Simulation summary

InGaSe3 (space group R3c, #161), Ge_Ga defect, x_Ge = 12.5%; PBE; mean density of states in a window of roughly ±0.4 eV centred on E_F 0.097 states/eV per atom